2H-MoS2, Zn_i, optimal growth conditions for forming the defect by r2SCAN+rVV10 with HSE06 band edges (remark: further charges may be stable) → defect formation energy at the valence band maximum (q = +2) 0.62 eV, defect formation energy at the valence band maximum (q = +1) 1.15 eV, defect formation energy at the valence band maximum (q = 0) 2.00 eV
triclinic ScPSe3S (#2), Se_i, optimal growth conditions for forming the defect by r2SCAN+rVV10 with HSE06 band edges (remark: further charges may be stable) → defect formation energy at the valence band maximum (q = +2) 0.03 eV, defect formation energy at the valence band maximum (q = +1) 0.56 eV, defect formation energy at the valence band maximum (q = 0) 1.30 eV